Q: What does GGA-PBEsol give for Hg2SSe (I-42d)?
A: The unit cell volume is 432.5 Å³ and the number of atoms in the cell is 16.

Q: What does PET-OMATPES (a learned potential that was trained on r²SCAN), at its own relaxed structure and not DFT's give for fct FePt?
A: The cell volume is 27.82 Å³ and the number of formula units Z is 1.

Q: What does r2SCAN meta-GGA give for CsFeHfS3 (P-1, triclinic)?
A: The unit-cell volume is 594.2 Å³ and the number of formula units Z is 4.

Q: What does GGA-PBE give for Cu2RhCoAl4 (P4/mmm, tetragonal)?
A: The volume of the conventional unit cell (Z = 1) is 103.4 Å³ and the volume per atom is 12.92 Å³.

Task: estimate the optB88-vdW result for Sr2CdGe2OS6 (P-421m).
Answer: cell volume V (Z = 2) 583.0 Å³ and volume per atom 24.29 Å³

Q: What does r2SCAN meta-GGA give for Hg3PtSn8 (Pm-3m)?
A: The volume of the conventional unit cell (12 atoms) is 330.0 Å³.

Q: What does MACE-MPA-0 (machine-learned potential) give for MgCdZn2O4 (Pmm2, orthorhombic)?
A: The unit cell volume is 106.7 Å³ and the number of formula units Z is 1.

Task: estimate the GGA-PBE result for VNi (P4/mmm, tetragonal).
Answer: volume of the unit cell (2 atoms) 23.80 Å³

Task: estimate the GGA-PBEsol result for Ba2TiSnS6 (P4mm).
Answer: cell volume 242.8 Å³ and number of atoms in the cell 10

Q: What does non-SCC DFTB (tight binding) give for SiO2 (Cc, monoclinic)?
A: The unit cell volume is 343.3 Å³, the number of atoms in the cell is 24 and the volume per atom is 14.30 Å³.

Task: estimate the GGA-PBEsol result for K5AuAs2 (R-3m, rhombohedral).
Answer: unit-cell volume (hexagonal axes, Z = 3) 751.1 Å³ and volume per atom 31.29 Å³

Q: What does SevenNet-0 (machine-learned potential) give for Co8Fe4Si3Ge (Pm-3m)?
A: The unit cell volume is 181.0 Å³ and the number of atoms in the cell is 16.

Task: estimate the HSE06 hybrid DFT result for CdGeP2 chalcopyrite.
Answer: unit-cell volume (Z = 4) 359.7 Å³

Q: What does r2SCAN meta-GGA give for Y4P3Se (I4/mmm, tetragonal)?
A: The volume of the conventional unit cell (Z = 2) is 369.4 Å³.

Q: What does HSE06+D3 give for HfZr3Se12 (Cm, monoclinic)?
A: The cell volume V is 771.0 Å³ and the number of formula units Z is 2.

Task: estimate the r²SCAN+rVV10 result for HfZrTc2 (Fm-3m, cubic).
Answer: cell volume V (16 atoms) 275.7 Å³

Task: estimate the r²SCAN+rVV10 result for In4AsPN2 (P-42m, tetragonal).
Answer: unit cell volume (8 atoms) 164.9 Å³

Q: What does PET-OMat-S (machine-learned potential) give for Sr2Zn2In2GaSn3 (C2)?
A: The cell volume V (Z = 2) is 538.7 Å³.

Q: What does r²SCAN+rVV10 give for K2SrP6 (P6/mmm, hexagonal)?
A: The unit cell volume is 251.8 Å³ and the number of formula units Z is 1.

Q: What does GGA-PBEsol give for LaHf2In3 (P4/mmm, tetragonal)?
A: The unit cell volume is 142.3 Å³ and the number of atoms in the cell is 6.

Q: What does r2SCAN meta-GGA give for TaNbSi2N6 (P21/c, monoclinic)?
A: The conventional cell volume (40 atoms) is 444.0 Å³ and the volume per atom is 11.10 Å³.

Q: What does PET-OMat-S (machine-learned potential) give for Ta2MoN3 (P-6, hexagonal)?
A: The volume of the conventional unit cell (Z = 1) is 67.87 Å³.

Q: What does r2SCAN meta-GGA give for Sc8Ge3Se4S (R-3m)?
A: The volume of the unit cell (hexagonal axes) is 980.2 Å³ and the number of formula units Z is 3.

Task: estimate the r2SCAN meta-GGA result for CoRuIr (Imm2, orthorhombic).
Answer: conventional cell volume (6 atoms) 77.22 Å³